Simulation summary

Crystal	Symmetry	Functional	Result
Cs2Te	P42/mnm	DFT (r2SCAN)	cell volume V (6 atoms) 440.5 Å³; volume per atom 73.42 Å³
BaAgSb	I4_1md	r²SCAN+rVV10	unit cell volume (12 atoms) 377.8 Å³; volume per atom 31.48 Å³